PtCu7 (Fm-3m) was studied in DFT (r2SCAN), where its intensity reflection coefficient at 450 nm equals 62 %, its intensity reflection coefficient at 550 nm equals 69 %, its intensity reflection coefficient at 633 nm equals 71 % and its intensity reflection coefficient at 650 nm equals 71 %.
Within DFT (r2SCAN), Cu2LaSb2 (Cmcm) is found to have an intensity reflection coefficient at 450 nm of 47 %, an intensity reflection coefficient at 550 nm of 46 %, an intensity reflection coefficient at 633 nm of 48 % and an intensity reflection coefficient at 650 nm of 48 %.
SnAgTm (P63mc) was studied in DFT (r2SCAN), where its intensity reflection coefficient at 450 nm equals 48 %, its intensity reflection coefficient at 550 nm equals 56 %, its intensity reflection coefficient at 633 nm equals 58 % and its intensity reflection coefficient at 650 nm equals 57 %.
Within DFT (r2SCAN), Au7AgCa2 (P-4m2) is found to have an intensity reflection coefficient at 450 nm of 39 %, an intensity reflection coefficient at 550 nm of 52 %, an intensity reflection coefficient at 633 nm of 58 % and an intensity reflection coefficient at 650 nm of 60 %.
PtB (P-1) was studied in DFT (r2SCAN), where its intensity reflection coefficient at 450 nm equals 43 %, its intensity reflection coefficient at 550 nm equals 45 %, its intensity reflection coefficient at 633 nm equals 45 % and its intensity reflection coefficient at 650 nm equals 44 %.
Cd2Gd (P6/mmm) was studied in DFT (r2SCAN), where its intensity reflection coefficient at 450 nm equals 43 %, its intensity reflection coefficient at 550 nm equals 53 %, its intensity reflection coefficient at 633 nm equals 60 % and its intensity reflection coefficient at 650 nm equals 61 %.
Within DFT (r2SCAN), Al4PtB (I41/amd) is found to have an intensity reflection coefficient at 450 nm of 45 %, an intensity reflection coefficient at 550 nm of 41 %, an intensity reflection coefficient at 633 nm of 37 % and an intensity reflection coefficient at 650 nm of 37 %.
Within DFT (r2SCAN), Zn6Ba2Si3 (P-62m) is found to have an intensity reflection coefficient at 450 nm of 59 %, an intensity reflection coefficient at 550 nm of 53 %, an intensity reflection coefficient at 633 nm of 54 % and an intensity reflection coefficient at 650 nm of 52 %.
Within DFT (r2SCAN), SnIrV6 (Pm-3) is found to have an intensity reflection coefficient at 450 nm of 62 %, an intensity reflection coefficient at 550 nm of 66 %, an intensity reflection coefficient at 633 nm of 63 % and an intensity reflection coefficient at 650 nm of 63 %.
Within DFT (r2SCAN), CuPtLaSi2 (I-4m2) is found to have an intensity reflection coefficient at 450 nm of 44 %, an intensity reflection coefficient at 550 nm of 44 %, an intensity reflection coefficient at 633 nm of 43 % and an intensity reflection coefficient at 650 nm of 45 %.
Al4GaPd3La2 (P-4m2) was studied in DFT (r2SCAN), where its intensity reflection coefficient at 450 nm equals 52 %, its intensity reflection coefficient at 550 nm equals 57 %, its intensity reflection coefficient at 633 nm equals 58 % and its intensity reflection coefficient at 650 nm equals 60 %.
Within DFT (r2SCAN), Y4PdAg2Al (R-3m) is found to have an intensity reflection coefficient at 450 nm of 43 %, an intensity reflection coefficient at 550 nm of 42 %, an intensity reflection coefficient at 633 nm of 48 % and an intensity reflection coefficient at 650 nm of 49 %.